1. InB5N6 [Amm2]: GFN1-xTB (tight binding) (remark: doubtful: it relaxed to a cell whose proportions differ from the given one's by over 8%) unit cell volume 332.9 Å³, number of atoms in the cell 24